{"formula": "AgGaAl intermetallic", "sg": "P3m1, #156", "xc": "r²SCAN", "electrons per atom (filled shells, Al 3p)": 2.2, "band centre from the Fermi level (filled shells, Al 3p) [eV]": -4.34}
{"formula": "α-strontium metasilicate", "xc": "Boltzmann equation in r2SCAN", "share of the lattice thermal conductivity that is tunnelling between modes at 300 K by the Boltzmann equation in r2SCAN [%]": 11.35, "ratio of the best direction's lattice thermal conductivity to the worst's at 300 K by the Boltzmann equation in r2SCAN": 1.41, "lattice thermal conductivity in r2SCAN at 300 K in the worst direction [W/(m K)]": 2.63, "mean width of the phonons, as a share of their frequency, at 300 K by the Boltzmann equation in r2SCAN [%]": 2.23, "mean lattice thermal conductivity at 300 K by the Boltzmann equation in r2SCAN [W/(m K)]": 3.00}
{"formula": "HgSnBi2 intermetallic", "sg": "R-3m, #166", "xc": "r2SCAN+rVV10", "remark": "metallic, and in good metals electrons carry most of the heat", "bulk over shear modulus": 3.08, "longitudinal sound speed [km/s]": 2.76, "transverse sound speed [km/s]": 1.31, "mean sound speed [km/s]": 1.48, "Debye temperature [K]": 142, "minimum lattice thermal conductivity [W/(m K)]": 0.31}
{"formula": "zirconium trisulfide", "sg": "P21/m, #11", "case": "-1.5% uniaxial strain along [010]", "xc": "HSE06+D3(BJ)", "lowest optical phonon at the zone centre (negative if imaginary) [cm⁻¹]": 86.97}
{"formula": "Sr2PtIrO6", "sg": "C2/m", "case": "(31-1) surface, ending in O over O, O and Sr, from the bulk band edges", "xc": "r²SCAN", "surface ionization energy [eV]": 4.8}
{"formula": "MgLu2HfO6", "sg": "R-3", "xc": "LDA", "remark": "doubtful", "hole mass (harmonic mean over directions) [m_e]": 4.250}
{"formula": "SnGeOF2", "sg": "C2/m, #12", "xc": "r2SCAN+rVV10 shifted to the HSE06 gap", "refractive index at long wavelengths": 1.99, "electronic permittivity": 3.97, "refractive index at 589 nm": 2.07, "birefringence at long wavelengths": 0.140, "birefringence at 589 nm": 0.176, "Abbe number": 16}
{"formula": "Ti4AlC2O", "sg": "P-6m2, #187", "xc": "r²SCAN", "elastic constant C33 [GPa]": 361.6, "elastic constant C44 [GPa]": 126.3, "Poisson's ratio (Hill average)": 0.194, "longitudinal speed of sound in a polycrystal [km/s]": 9.031, "transverse speed of sound in a polycrystal [km/s]": 5.568, "elastic Debye temperature [K]": 802.0}
{"formula": "lutetium oxybromide", "case": "isolated sheet, two layers, parallel, Br over Lu", "xc": "HISS+SOC", "ionization potential [eV]": 8.2}
{"formula": "Si13C", "sg": "Imm2, #44", "xc": "MACE-MPA-0 (machine-learned potential)", "remark": "without LO-TO splitting", "highest zone-center phonon frequency [cm⁻¹]": 519}
{"formula": "Ti3Nb2MoB4", "sg": "Amm2", "xc": "r²SCAN", "states at the Fermi level per eV per atom of its element (Ti 3d)": 0.99, "states at the Fermi level per eV per atom of its element (Nb 4d)": 0.60, "states at the Fermi level per eV per atom of its element (Mo 4d)": 0.46, "states at the Fermi level per eV per atom of its element (B 2p)": 0.11}
{"formula": "PbFeCl5", "sg": "C2/c", "xc": "r2SCAN+U+rVV10", "distance to the next valence band of its spin [eV]": 0.82}
{"formula": "hafnium titanium indium carbide (HfTiInC)", "sg": "P-6m2, #187", "xc": "r²SCAN", "volume [Å³ per atom]": 16}
{"formula": "lithium zinc titanium oxide (Li2ZnTi3O8)", "sg": "P213, #198", "case": "-1.6% biaxial strain in the (001) plane", "xc": "r²SCAN", "calculated band gap [eV]": 3.7}
{"formula": "collinsite (Ca2Mg(PO4)2·2H2O)", "xc": "HSE", "calculated band gap [eV]": 7.5}
{"formula": "bunsenite (nickel(II) oxide)", "experiment": "refractive index = 2.37 (at 670.8 nm), size of the birefringence = 0.003 (at 590 nm, thin layer, single antiferromagnetic domain below Néel temperature, optic axis [111], approximate)", "xc": "GGA-PBE", "remark": "of the electrons alone, at long wavelengths", "refractive index": 4.11, "birefringence": 0.000}
{"formula": "rhombohedral barium cerate", "case": "(01-12) surface plane", "xc": "r²SCAN", "surface energy [J/m²]": 0.8}
{"formula": "In3O3N", "sg": "R-3m, #166", "xc": "r²SCAN", "bulk modulus [GPa]": 161}
{"formula": "Al2MoO6", "sg": "P42/mnm", "case": "C on O's site, site 8j at 0.3 0.3 0.33, in the growth that favours it most", "xc": "r2SCAN with HSE06 band edges", "remark": "further charges may be stable", "formation energy with Fermi level at valence band top (charge +4) [eV]": -3.63}
{"formula": "Mn2Hg5 intermetallic", "sg": "P4/mbm, #127", "xc": "r²SCAN", "nearest neighbours (Mn–Hg) [Å]": 2.92}
{"formula": "Li4Ba3Sn8 intermetallic", "sg": "C2/m, #12", "xc": "HSE06 + SOC", "undoped Seebeck coefficient (best conducting, 300 K) [μV/K]": -59, "undoped Seebeck coefficient (best conducting, 600 K) [μV/K]": -80, "undoped Seebeck coefficient (best conducting, 900 K) [μV/K]": -80, "undoped Seebeck coefficient (second, 300 K) [μV/K]": -19, "undoped Seebeck coefficient (second, 600 K) [μV/K]": -24, "undoped Seebeck coefficient (second, 900 K) [μV/K]": -14}
{"formula": "Cd2OS", "sg": "I-42d, #122", "case": "O vacancy diffusion, ion charge: -2, path: the easiest", "xc": "r2SCAN on a learned potential's paths", "migration barrier [eV]": 1.52}
{"formula": "cesium silver strontium chloride (CsAgSrCl4)", "sg": "P21/m, #11", "xc": "r2SCAN+rVV10", "mean electron effective mass [electron masses]": 0.47}
{"formula": "C14H8Br2", "sg": "C2/c", "xc": "r2SCAN+rVV10", "electron density of states mass [m_e]": 5.6, "effective density of conduction states at 300 K [per cm³]": 3.3e+20, "distance to the next conduction band [eV]": 0.08, "hole mass [m_e]": 3.3, "hole density of states mass [m_e]": 4.2, "effective density of valence states at 300 K [per cm³]": 2.2e+20}
{"formula": "Sr8RhPdAu2", "sg": "P2/m", "xc": "r²SCAN", "bulk modulus [GPa]": 23}
{"formula": "CaY2Ge2", "sg": "P4/mbm", "xc": "r²SCAN", "formation energy [eV per atom]": -0.8}
{"formula": "2D heterostructure MoTeSe/Mo0.5W0.5S2", "xc": "HSE06 with r2SCAN's spin-orbit shift", "calculated lower sheet's gap [eV]": 2.05, "calculated upper sheet's gap [eV]": 1.59}
{"formula": "Na2CeHfTe4", "sg": "P2/m", "xc": "r2SCAN+rVV10", "states at Fermi level with spin-orbit coupling [per eV per atom]": 0.49}
{"formula": "Ta6W5Ga intermetallic", "sg": "Immm, #71", "xc": "r²SCAN", "interband ε2 (0.5 eV)": 76, "interband ε2 (0.75 eV)": 54, "interband ε2 (1 eV)": 38, "interband ε2 (1.25 eV)": 37, "interband ε2 (1.5 eV)": 33, "interband ε2 (2 eV)": 27}
{"formula": "r-boron nitride", "sg": "R3m, #160", "case": "+2% uniaxial strain along [11-20], other dimensions held", "experiment": "unstrained BN (cubic, F-43m): refractive index = 2.12; unstrained BN (hBN, P63/mmc): exciton binding energy = 149 meV (single crystal, optical absorption and cathodoluminescence)", "xc": "HSE06+BSE", "binding energy of the lowest direct exciton [eV]": 0.833, "energy of the lowest bright exciton [eV]": 5.084, "refractive index at 589 nm with excitons": 2.224}
{"formula": "calcium rhodium carbide (CaRh2C2)", "sg": "Fddd, #70", "xc": "MACE-MPA-0 (machine-learned potential)", "shear modulus (Hill average) [GPa]": 43.76, "Young's modulus (Hill average) [GPa]": 118.8, "Poisson's ratio (Hill average)": 0.357, "longitudinal speed of sound in a polycrystal [km/s]": 5.492, "transverse speed of sound in a polycrystal [km/s]": 2.589, "elastic Debye temperature [K]": 362.2}
{"formula": "amorphous Ga40O60", "case": "Te-on-Ga substitution (TeGa)", "xc": "HSE", "remark": "this method missed its lab check; a learned potential made the glass; often inside a band", "standard deviation over sites of the vertical level above valence band (charge +1 to +2) [eV]": 0.17}